Computed values

## ordered Sn0.5Si0.5O2 (P321, trigonal)
PBEsol results
volume of the unit cell: 465.3 Å³
number of atoms in the cell: 24

## cesium vanadium oxide (Cs3VO4) (Imm2, orthorhombic)
PBEsol results
volume of the unit cell: 372.4 Å³
number of atoms in the cell: 16

## barium scandium tungsten oxide (Ba3Sc2WO9) (P-3m1, trigonal)
r²SCAN results
volume of the unit cell (Z = 1): 210.0 Å³
volume per atom: 14.00 Å³

## 2H-WS2 (P63/mmc)
rVV10 results
volume of the unit cell: 111.8 Å³
number of atoms in the cell: 6
volume per atom: 18.63 Å³

## calcium ruthenium cobalt oxide (CaRuCoO6) (P-31m, trigonal)
PET-OMat-S (machine-learned potential) results
volume of the unit cell: 221.9 Å³
number of atoms in the cell: 18

## SrPd5 intermetallic (P6/mmm, hexagonal)
HSE06 results
volume of the unit cell (Z = 1): 112.5 Å³
volume per atom: 18.75 Å³

## Sr3As8Te3 (P2_1/m, monoclinic)
r²SCAN+rVV10 results
volume of the unit cell (56 atoms): 1644 Å³

## manganese cobalt germanide (MnCo2Ge) (Fm-3m, cubic)
PET-OMat-S (machine-learned potential) results
volume of the unit cell (Z = 4): 188.7 Å³

## Li3Ag intermetallic (Fm-3m, cubic)
MACE-MPA-0 (machine-learned potential) results
volume of the unit cell (16 atoms): 274.8 Å³

## PdTeSe (P2_1/m, monoclinic)
SCAN results
volume of the unit cell (Z = 2): 132.0 Å³

## Ta6AuIn intermetallic (Pm-3, cubic)
r²SCAN results
volume of the unit cell: 144.9 Å³
number of atoms in the cell: 8
volume per atom: 18.11 Å³

## ordered HfSi0.25Ge0.75 (Pm, monoclinic)
PBEsol results
volume of the unit cell (8 atoms): 140.1 Å³

## Ga3Bi5 intermetallic (P2_1/m, monoclinic)
r²SCAN+rVV10 results
volume of the unit cell (Z = 10): 2325 Å³
volume per atom: 29.06 Å³

## Cu2CdGeTe3Se (Cm, monoclinic)
r²SCAN results
volume of the unit cell: 435.2 Å³
number of formula units Z: 2

## BiSbOS2 (P4/nmm, tetragonal)
LDA results
volume of the unit cell: 203.0 Å³
number of formula units Z: 2

## tungsten nitride (WN) (P6_3/mmc, hexagonal)
PBEsol results
volume of the unit cell: 79.70 Å³
number of formula units Z: 4
volume per atom: 9.963 Å³

## Ti2CS (P63/mmc)
r²SCAN results
volume of the unit cell: 99.68 Å³
number of atoms in the cell: 8

## copper indium gallium selenide (Cu2InGaSe4) (I-4, tetragonal)
PET-OMAD-S (machine-learned potential) results
volume of the unit cell: 364.3 Å³
number of formula units Z: 2

## Na3Tl(TeO3)2 (P-3, trigonal)
r²SCAN results
volume of the unit cell: 207.7 Å³
number of formula units Z: 1

## LuTeCl (P4/nmm, tetragonal)
PBEsol results
volume of the unit cell (6 atoms): 140.3 Å³

## wurtzite CdO (P63mc)
r²SCAN results
volume of the unit cell (Z = 2): 65.88 Å³
volume per atom: 16.47 Å³

## barium indium germanide (Ba3In2Ge2) (Immm, orthorhombic)
r²SCAN results
volume of the unit cell: 485.1 Å³
number of atoms in the cell: 14
volume per atom: 34.65 Å³

## CrCu3 intermetallic (Pm-3m, cubic)
r²SCAN results
volume of the unit cell: 50.05 Å³
number of atoms in the cell: 4
volume per atom: 12.51 Å³

## palladium indium arsenide (Pd5InAs) (P4/mmm, tetragonal)
PBEsol results
volume of the unit cell (Z = 1): 111.0 Å³
volume per atom: 15.86 Å³